First-principles data

Q: What does DFT-r2SCAN give for BaCaRu2O8 (R-3)?
A: The bulk elastic modulus is 48 GPa.